Computed values

DFT-r2SCAN gives Sc2Cu4Ga3Al in P-4m2 an average Bader volume of Sc of 12.2 Å^3, an average Bader volume of Cu of 17.5 Å^3, an average Bader volume of Ga of 17.7 Å^3 and an average Bader volume of Al of 8.9 Å^3.

DFT-r2SCAN gives Ba2PbTeO6 in C2/m an average Bader volume of Ba of 24.0 Å^3, an average Bader volume of Pb of 19.3 Å^3, an average Bader volume of Te of 8.6 Å^3 and an average Bader volume of O of 14.4 Å^3.

DFT-r2SCAN predicts that HfZn16 in Cmcm has an average Bader volume of Hf of 14.5 Å^3 and an average Bader volume of Zn of 14.8 Å^3.

r²SCAN+rVV10 predicts that C18H20CuN2O4 in P-1 has an average Bader volume of N of 11.3 Å^3, an average Bader volume of H of 5.9 Å^3, an average Bader volume of Cu of 11.1 Å^3, an average Bader volume of C of 9.5 Å^3 and an average Bader volume of O of 14.6 Å^3.